Calculations on Y2H2SeS3 (Pm, #6) with DD-r2SCANH yield a calculated bandgap energy of 3.71 eV.